Simulation summary

UB2O6 [C2/c], at 300 K / r²SCAN+rVV10 / heat capacity at constant volume (Cv) 2.06 MJ/(m³ K)